Simulation summary

At the hybrid DFT (HSE06) level, K5LiSbAs (space group R3m) shows a unit-cell volume (hexagonal axes) of 851.5 Å³ and a number of atoms in the cell of 24.
At the HISS level, ScAg2Si2 (space group I4/mmm) shows a unit cell volume (Z = 2) of 173.9 Å³.